Simulation summary

r2SCAN gives MgCaF<sub>4</sub> [Cmc2<sub>1</sub>, no. 36] an energy relative to competing phases of 63 meV atom⁻¹.